Simulation summary

## cubic thulium lead carbide Tm3PbC (space group Pm-3m)
DFT-PBEsol results
unit-cell volume (5 atoms): 112.1 Å³